Calculations on tetragonal In$_{3}$GaSb$_{2}$As$_{2}$ (space group No. 115) with PET-OMAD-S (machine-learned potential) yield a unit cell volume of 477.6 Å³, a number of formula units Z of 2 and a volume per atom of 29.85 Å³.

With rev-vdW-DF2, we obtain for Cd3SeTe2 (space group P-3m1) (remark: doubtful: two programs disagree under rev-vdW-DF2) a unit cell volume (Z = 1) of 158.5 Å³.

Calculations on triclinic C$_{9}$H$_{9}$N$_{3}$O$_{2}$ (space group No. 2) with r2SCAN+rVV10 yield a unit cell volume (46 atoms) of 408.0 Å³.

Calculations on orthorhombic chromium rhenium cobalt phosphide (CrReCo$_{2}$P$_{2}$) (space group No. 31) with PBE yield a unit-cell volume of 139.6 Å³, a number of formula units Z of 2 and a volume per atom of 11.64 Å³.

Calculations on orthorhombic Mo-Ir-Pt compound Mo$_{4}$Ir$_{3}$Pt (space group No. 35) with PET-OMat-S (machine-learned potential) yield a cell volume (16 atoms) of 240.5 Å³ and a volume per atom of 15.03 Å³.

With r2SCAN, we obtain for NbGe (space group P213) a volume of the conventional unit cell (8 atoms) of 135.4 Å³.

With r2SCAN, we obtain for MgZn2SeTeS (space group Cm) a unit cell volume (Z = 4) of 591.9 Å³.

With LDA, we obtain for MnP-type NiSi (space group Pnma) a cell volume of 91.70 Å³, a number of formula units Z of 4 and a volume per atom of 11.46 Å³.

With B3LYP, we obtain for rhombohedral In(OH)$_{3}$ (space group No. 148) a volume of the unit cell (hexagonal axes, Z = 12) of 791.3 Å³.

Calculations on tetragonal magnesium zinc telluride (Mg$_{3}$Zn$_{2}$Te$_{5}$) (space group No. 119) with HSE06 yield a cell volume of 636.5 Å³, a number of formula units Z of 2 and a volume per atom of 31.82 Å³.

With r2SCAN, we obtain for Fe6NiPtN2 (space group I4/mmm, No. 139) a unit cell volume (Z = 2) of 222.5 Å³.

Calculations on scheelite LiLuF$_{4}$ with PET-MAD-S 1.6 (machine-learned potential) yield a cell volume V of 273.7 Å³ and a number of formula units Z of 4.

Calculations on tetragonal iron silicide (FeSi$_{2}$) (space group No. 136) with r2SCAN yield a unit cell volume of 87.04 Å³ and a number of formula units Z of 2.

With r2SCAN, we obtain for orthorhombic InGa$_{5}$PBi$_{5}$ (space group No. 25) a unit cell volume of 369.8 Å³ and a number of formula units Z of 1.

Calculations on Sc23SnSe24S24 (space group P-1) with r2SCAN yield a unit cell volume of 3118 Å³, a number of formula units Z of 2 and a volume per atom of 21.65 Å³.

With r2SCAN, we obtain for InZnGa6 (space group P4/mmm) a unit cell volume (8 atoms) of 148.0 Å³.